We ran HSE06 on KCoScCl6 (C2) and found that its calculated E_gap is 4.49 eV.

We ran HSE12s on Bi1 In1 S1 Se2 (P3m1) and found that its calculated lowest direct band-gap energy E_dir is 1.324 eV.

We ran r²SCAN on In2GaVO6 (P-6m2) and found that its crystallographic density D_x is 6.37 g/cm³, its E_hull (compound itself excluded from the hull) is 35 meV/atom and its cohesive energy per atom is 5.01 eV atom⁻¹.

We ran r²SCAN on As1 Fe1 Pt5 (P4/mmm) (remark: metallic, and in good metals electrons carry most of the heat) and found that its bulk-to-shear modulus ratio is 2.91, its longitudinal sound velocity is 4.35 km s⁻¹, its speed of sound (transverse waves) is 2.11 km s⁻¹, its average sound velocity is 2.37 km s⁻¹, its Θ_D is 282 K and its amorphous limit of the lattice thermal conductivity is 0.76 W/(m K).

When I4/mmm Sr4As2O(001) on P63/mmc SrIn2P2(0001) is calculated with r2SCAN+rVV10, the work of separation is 1.06 J m-2, the shortest interfacial contact distance is 2.76 Å and the interface dipole potential step ΔV is -2.29 eV.

When hilgardite-type Ca2B5O9Br is calculated with r2SCAN shifted to the HSE06 gap, the refractive index n along [100] at λ = 589 nm is 1.66, the index of refraction along b at a wavelength of 589 nm is 1.66 and the refractive index for 589 nm light polarised parallel to the c-axis is 1.67.

When K3Sm(BO3)2 (Pnma) is calculated with r²SCAN, the average QTAIM atomic volume of K is 19.3 Å³, the average QTAIM atomic volume of Sm is 15.1 Å³, the average QTAIM atomic volume of B is 1.8 Å³ and the average QTAIM atomic volume of O is 17.0 Å³.

We ran r²SCAN on H3 Tb1 (P-3c1) and found that its elastic stiffness constant C11 is 194 GPa, its elastic stiffness constant C12 is 55.2 GPa, its elastic stiffness constant C13 is 19.2 GPa, its elastic stiffness constant C33 is 178 GPa, its elastic stiffness constant C44 is 39.4 GPa and its elastic stiffness constant C14 is -1.4 GPa.

We ran r²SCAN on Ac1 La1 O4 (Cm) and found that its elastic stiffness constant C46 is 8.8 GPa.

When Mg2 Pd3 Sc2 (R-3m) is calculated with r²SCAN, the Sc-site V_zz is 3.70 ×10²¹ V/m², the electric field gradient asymmetry η at the scandium nucleus is 0.00, the Sc quadrupolar coupling constant C_Q (absolute value) is 19.7 MHz, the highest-frequency Sc NQR line is 4.22 MHz, the Mg-site V_zz is -1.59 ×10²¹ V/m² and the electric field gradient asymmetry η at the magnesium nucleus is 0.00.

We ran r²SCAN on Au1 In2 Na1 (Cmcm) and found that its average QTAIM atomic volume of Na is 9.6 Å³, its average QTAIM atomic volume of Au is 29.7 Å³ and its average QTAIM atomic volume of In is 26.6 Å³.

When Cs1 Cu3 Er2 S5 (Cmcm) is calculated with r²SCAN, the energy separation between the two highest valence bands is 0.01 eV.